| Crystal | Space group | Theory | Hole effective mass at 8° from the c* axis [m₀] | Effective hole mass along a direction 24 degrees from the crystallographic b axis [m₀] | m_h* (3° from a) [m₀] |
|---|---|---|---|---|---|
| NpBrCl4 | #2 | r²SCAN+rVV10 | 3.6 | 7.9 | 22 |